Calculated properties

Q: What does PET-OMat-S (machine-learned potential) give for VSi2 [I4/mmm]?
A: The unit-cell volume is 77.45 Å³, the number of formula units Z is 2 and the volume per atom is 12.91 Å³.

Q: What does r²SCAN+rVV10 give for MnP-type iron arsenide [Pnma]?
A: The volume of the conventional unit cell (8 atoms) is 109.9 Å³.

Q: What does HISS give for NaMoTl2F6 [Fm-3m]?
A: The volume of the conventional unit cell (Z = 4) is 652.1 Å³.

Q: What does optB86b-vdW give for Li6MgTe4 [P42/nmc]?
A: The unit cell volume is 556.4 Å³, the number of formula units Z is 2 and the volume per atom is 25.29 Å³.

Q: What does PBEsol give for Lu6CoRhNi4 [I4/mmm]?
A: The volume of the unit cell is 413.4 Å³ and the number of atoms in the cell is 24.

Q: What does HSE06+D3 give for C2H4N2O2 [P21/c]?
A: The volume of the conventional unit cell (20 atoms) is 176.7 Å³.

Q: What does PET-OMAD-S (machine-learned potential) give for Al2SiTe [I-42d]?
A: The unit cell volume (Z = 4) is 417.7 Å³.

Q: What does MACE-MPA-0 (machine-learned potential) give for Co2Cu3 [Immm]?
A: The unit cell volume (10 atoms) is 115.5 Å³.

Q: What does r²SCAN+rVV10 give for RbNaAgAs [P21/m]?
A: The unit cell volume is 219.0 Å³ and the number of formula units Z is 2.

Q: What does r²SCAN give for sodium sulfide (Na2S) [P3m1]?
A: The unit cell volume (15 atoms) is 340.2 Å³ and the volume per atom is 22.68 Å³.

Q: What does PBEsol give for TiRuW2N4 [Amm2]?
A: The unit-cell volume (Z = 2) is 158.3 Å³.

Task: estimate the PBEsol result for delta1-molybdenum mononitride.
Answer: cell volume (Z = 1) 19.76 Å³ and volume per atom 9.881 Å³

Task: estimate the r²SCAN result for V7Ru [I4/mmm].
Answer: cell volume V 211.4 Å³ and number of formula units Z 2

Task: estimate the r²SCAN result for TiV2H6 [Immm].
Answer: volume of the unit cell (Z = 2) 121.1 Å³

Q: What does r²SCAN+U give for LaCrO4 [P21/c]?
A: The conventional cell volume (24 atoms) is 329.3 Å³.

Task: estimate the r²SCAN result for Ag8CuF6 [P-1].
Answer: cell volume 216.0 Å³ and number of formula units Z 1